Crystal, Space group, System, Theory, Remark, Result
powellite (calcium molybdate), -, Cl at the O position, HSE06, further charges may be stable, zero-phonon line energy E_ZPL for capture of a hole by the defect with charge 0 3.16 eV; E_rel (h⁺ capture at q = 0) 0.99 eV; mean phonon energy ħω for hole capture at q = 0 84 meV; lower-bound Huang-Rhys factor for capture of a hole by the defect with charge 0 11.7; classical energy barrier for hole capture by multiphonon emission at charge 0 1.18 eV; luminescence band maximum for radiative capture of a hole by the defect with charge 0 2.17 eV
strontium metavanadate, C2/m, interstitial Sr, r2SCAN with HSE06 band edges, "further charges may be stable; The perfect crystal gains by a distortion that a defect or a carrier set off in another calculation, so it is probably unstable at 0 K, and these numbers are for the undistorted form", zero-phonon line energy E_ZPL for capture of a hole by the defect with charge +1 3.05 eV; E_rel (h⁺ capture at q = +1) 0.84 eV; mean phonon energy ħω for hole capture at q = +1 82 meV; lower-bound Huang-Rhys factor for capture of a hole by the defect with charge +1 10.3; classical energy barrier for hole capture by multiphonon emission at charge +1 1.45 eV; luminescence band maximum for radiative capture of a hole by the defect with charge +1 2.21 eV
Sr2(NO3)(OH)3, P-62m, Li at the Sr position, r2SCAN with HSE06 band edges, further charges may be stable, "ZPL (e⁻ capture at q = 0) 2.84 eV; dFC (electron capture, initial charge state 0) 1.25 eV; average phonon energy ⟨ħω⟩ for electron trapping at a defect of charge 0 78 meV; lower limit of the Huang-Rhys parameter for electron capture at q = 0 16.2; classical ΔEb for nonradiative electron capture at charge 0 0.51 eV; emission peak energy for radiative electron capture in charge state 0 1.59 eV"
Cd2B2O5, P-1, "N on O's site, site 2i at 0.48 0.15 0.7", r2SCAN with HSE06 band edges, -, zero-phonon line energy E_ZPL for capture of a hole by the defect with charge -1 2.33 eV; E_rel (h⁺ capture at q = -1) 0.98 eV; mean phonon energy ħω for hole capture at q = -1 81 meV; classical energy barrier for hole capture by multiphonon emission at charge -1 0.46 eV; luminescence band maximum for radiative capture of a hole by the defect with charge -1 1.35 eV; emission bandwidth at 300 K for hole capture by a center of charge -1 0.69 eV
wurtzite gallium(III) nitride, P6_3mc, Mn at the Ga position, HSE06, -, zero-phonon line energy E_ZPL for capture of a hole by the defect with charge -1 1.61 eV; E_rel (h⁺ capture at q = -1) 0.57 eV; mean phonon energy ħω for hole capture at q = -1 67 meV; lower-bound Huang-Rhys factor for capture of a hole by the defect with charge -1 8.5; classical energy barrier for hole capture by multiphonon emission at charge -1 0.48 eV; luminescence band maximum for radiative capture of a hole by the defect with charge -1 1.04 eV
UO2Cl2, Pnma, "N on O's site, site 4c at 0.33 0.25 0.29", r2SCAN with HSE06 band edges, further charges may be stable, "ZPL (e⁻ capture at q = 0) 2.37 eV; dFC (electron capture, initial charge state 0) 0.43 eV; average phonon energy ⟨ħω⟩ for electron trapping at a defect of charge 0 45 meV; lower limit of the Huang-Rhys parameter for electron capture at q = 0 9.6; classical ΔEb for nonradiative electron capture at charge 0 2.20 eV; emission peak energy for radiative electron capture in charge state 0 1.94 eV"
ZnIn2Se2S2, P1, "vacancy on the Se sublattice, 1a site at (0.92, 0.86, 0.27)", r2SCAN+rVV10 with HSE06 band edges, -, "ZPL (e⁻ capture at q = +2) 1.27 eV; dFC (electron capture, initial charge state +2) 1.24 eV; average phonon energy ⟨ħω⟩ for electron trapping at a defect of charge +2 12 meV; lower limit of the Huang-Rhys parameter for electron capture at q = +2 104.9; classical ΔEb for nonradiative electron capture at charge +2 0.00 eV"
Ba2Zr7O16 (barium zirconium oxide), R-3, vacancy on the Ba sublattice, r2SCAN with HSE06 band edges, -, "ZPL (e⁻ capture at q = +1) 4.05 eV; dFC (electron capture, initial charge state +1) 1.40 eV; average phonon energy ⟨ħω⟩ for electron trapping at a defect of charge +1 80 meV; lower limit of the Huang-Rhys parameter for electron capture at q = +1 17.5; classical ΔEb for nonradiative electron capture at charge +1 1.25 eV; emission peak energy for radiative electron capture in charge state +1 2.64 eV"
Ba4Sb6O19, I23, "C at the O position, Wyckoff position 24f (0.02, 0.29, 0.66)", r2SCAN with HSE06 band edges, -, zero-phonon line energy E_ZPL for capture of a hole by the defect with charge +1 1.44 eV
GaAl3N4 (gallium aluminum nitride), Pm, interstitial N, r2SCAN with HSE06 band edges, -, "ZPL (e⁻ capture at q = 0) 2.13 eV; dFC (electron capture, initial charge state 0) 0.88 eV; average phonon energy ⟨ħω⟩ for electron trapping at a defect of charge 0 94 meV; lower limit of the Huang-Rhys parameter for electron capture at q = 0 9.4; classical ΔEb for nonradiative electron capture at charge 0 0.44 eV; emission peak energy for radiative electron capture in charge state 0 1.24 eV"
high-temperature germanium(IV) sulfide, -, "Cl at the S position, 4e (0.22, 0.04, 0.38)", r2SCAN+rVV10 with HSE06 band edges, -, zero-phonon line energy E_ZPL for capture of a hole by the defect with charge 0 1.98 eV; E_rel (h⁺ capture at q = 0) 1.06 eV; mean phonon energy ħω for hole capture at q = 0 21 meV; lower-bound Huang-Rhys factor for capture of a hole by the defect with charge 0 50.5; classical energy barrier for hole capture by multiphonon emission at charge 0 0.20 eV; luminescence band maximum for radiative capture of a hole by the defect with charge 0 0.92 eV
aluminium arsenate, P3_121, As-on-Al antisite defect, r2SCAN with HSE06 band edges, further charges may be stable, "ZPL (e⁻ capture at q = +2) 3.74 eV; dFC (electron capture, initial charge state +2) 1.46 eV; average phonon energy ⟨ħω⟩ for electron trapping at a defect of charge +2 68 meV; lower limit of the Huang-Rhys parameter for electron capture at q = +2 21.4; classical ΔEb for nonradiative electron capture at charge +2 0.89 eV; emission peak energy for radiative electron capture in charge state +2 2.28 eV"
C11H16Cl3N5Pd, P-1, "N vacancy, site 2i at 0.1 0.8 0.45", r2SCAN+rVV10 with HSE06 band edges, -, "ZPL (e⁻ capture at q = +1) 2.96 eV; dFC (electron capture, initial charge state +1) 0.47 eV; average phonon energy ⟨ħω⟩ for electron trapping at a defect of charge +1 75 meV; classical ΔEb for nonradiative electron capture at charge +1 3.27 eV; emission peak energy for radiative electron capture in charge state +1 2.49 eV; emission FWHM at 300 K for electron capture in charge state +1 0.47 eV"
double perovskite Ba2ScSbO6, -, vacancy on the Sb sublattice, r2SCAN with HSE06 band edges, further charges may be stable, "ZPL (e⁻ capture at q = -1) 3.11 eV; dFC (electron capture, initial charge state -1) 3.01 eV; average phonon energy ⟨ħω⟩ for electron trapping at a defect of charge -1 44 meV; lower limit of the Huang-Rhys parameter for electron capture at q = -1 69.1; classical ΔEb for nonradiative electron capture at charge -1 0.00 eV"
KAu(IO3)4, C2, "O vacancy, site 4c at 0.03 0.43 0.2", r2SCAN with HSE06 band edges, further charges may be stable, "ZPL (e⁻ capture at q = +1) 2.01 eV; dFC (electron capture, initial charge state +1) 0.86 eV; average phonon energy ⟨ħω⟩ for electron trapping at a defect of charge +1 47 meV; lower limit of the Huang-Rhys parameter for electron capture at q = +1 18.3; classical ΔEb for nonradiative electron capture at charge +1 0.39 eV; emission peak energy for radiative electron capture in charge state +1 1.16 eV"
calcite-type scandium borate, R-3c, vacancy on the B sublattice, r2SCAN with HSE06 band edges, -, "ZPL (e⁻ capture at q = -2) 3.55 eV; dFC (electron capture, initial charge state -2) 1.16 eV; average phonon energy ⟨ħω⟩ for electron trapping at a defect of charge -2 63 meV; lower limit of the Huang-Rhys parameter for electron capture at q = -2 18.4; classical ΔEb for nonradiative electron capture at charge -2 1.23 eV; emission peak energy for radiative electron capture in charge state -2 2.39 eV"